DFT results

Task: estimate the r2SCAN result for MgPdSn (Pnma).
Answer: energy above the convex hull 88 meV atom⁻¹, cohesive energy (E_coh) 3.49 eV atom⁻¹, density of states at the Fermi level 0.28 per eV per atom, band value of the electronic specific heat coefficient 1.98 mJ/(mol K²), crystal density 6.85 g/cm^3 and DFT+SOC formation energy -0.459 eV atom⁻¹

Task: estimate the r2SCAN+U result for Mn₂Pt₂O₇ (Fd-3m, no. 227).
Answer: energy above the convex hull 58 meV atom⁻¹, density of states at the Fermi level 0.25 per eV per atom, band value of the electronic specific heat coefficient 6.6 mJ/(mol K²), crystal density 8.64 g/cm^3 and DFT+SOC formation energy -1.276 eV atom⁻¹

Task: estimate the r2SCAN result for Zr4PdPt3 (Pm).
Answer: energy above the convex hull 8 meV atom⁻¹, cohesive energy (E_coh) 6.55 eV atom⁻¹, density of states at the Fermi level 0.65 per eV per atom, band value of the electronic specific heat coefficient 12.16 mJ/(mol K²), crystal density 11.49 g/cm^3 and DFT+SOC formation energy -1.065 eV atom⁻¹

Q: What does r2SCAN give for Y₂PtSi₂ (P4/mbm, no. 127)?
A: The energy above the convex hull is 58 meV atom⁻¹, the cohesive energy (E_coh) is 5.73 eV atom⁻¹, the density of states at the Fermi level is 0.34 per eV per atom, the band value of the electronic specific heat coefficient is 4.00 mJ/(mol K²), the crystal density is 7.44 g/cm^3 and the DFT+SOC formation energy is -1.073 eV atom⁻¹.

Q: What does r2SCAN give for Hf₆PtSn (Pm-3, no. 200)?
A: The energy above the convex hull is 73 meV atom⁻¹, the cohesive energy (E_coh) is 6.29 eV atom⁻¹, the density of states at the Fermi level is 1.00 per eV per atom, the band value of the electronic specific heat coefficient is 18.96 mJ/(mol K²), the crystal density is 14.03 g/cm^3 and the DFT+SOC formation energy is -0.405 eV atom⁻¹.

Q: What does r2SCAN give for YFe4Al8 (I4/mmm)?
A: The energy above the convex hull is 0.0 meV atom⁻¹, the cohesive energy (E_coh) is 4.34 eV atom⁻¹, the density of states at the Fermi level is 0.48 per eV per atom, the band value of the electronic specific heat coefficient is 14.7 mJ/(mol K²) and the crystal density is 4.62 g/cm^3.

Q: What does r2SCAN give for Eu₂Ni₁₂P₇ (P-6, no. 174)?
A: The energy above the convex hull is 47 meV atom⁻¹, the cohesive energy (E_coh) is 4.72 eV atom⁻¹, the density of states at the Fermi level is 0.74 per eV per atom, the band value of the electronic specific heat coefficient is 36.5 mJ/(mol K²) and the crystal density is 7.77 g/cm^3.

Task: estimate the r2SCAN result for CrMnCoGe (F-43m, no. 216).
Answer: energy above the convex hull 146 meV atom⁻¹, cohesive energy (E_coh) 3.87 eV atom⁻¹, density of states at the Fermi level 0.37 per eV per atom, band value of the electronic specific heat coefficient 3.48 mJ/(mol K²) and crystal density 8.09 g/cm^3

Task: estimate the r2SCAN result for La₂Cu₅Ga (Cmcm, no. 63).
Answer: energy above the convex hull 54 meV atom⁻¹, cohesive energy (E_coh) 4.00 eV atom⁻¹, density of states at the Fermi level 0.67 per eV per atom, band value of the electronic specific heat coefficient 12.64 mJ/(mol K²) and crystal density 7.38 g/cm^3

Q: What does r2SCAN give for ScTiMo2C3 (Cm)?
A: The energy above the convex hull is 117 meV atom⁻¹, the cohesive energy (E_coh) is 6.59 eV atom⁻¹, the density of states at the Fermi level is 0.36 per eV per atom, the band value of the electronic specific heat coefficient is 6.02 mJ/(mol K²) and the crystal density is 6.25 g/cm^3.

Task: estimate the r2SCAN result for Y₃SnN₂ (P6₃/mmc, no. 194).
Answer: energy above the convex hull 51 meV atom⁻¹, cohesive energy (E_coh) 5.74 eV atom⁻¹, density of states at the Fermi level 0.20 per eV per atom, band value of the electronic specific heat coefficient 2.76 mJ/(mol K²), crystal density 6.13 g/cm^3 and DFT+SOC formation energy -1.540 eV atom⁻¹

Q: What does r2SCAN give for SrAlGeF (P4/nmm, no. 129)?
A: The energy above the convex hull is 0.0 meV atom⁻¹, the cohesive energy (E_coh) is 4.44 eV atom⁻¹, the density of states at the Fermi level is 0.06 per eV per atom, the band value of the electronic specific heat coefficient is 0.56 mJ/(mol K²) and the crystal density is 4.32 g/cm^3.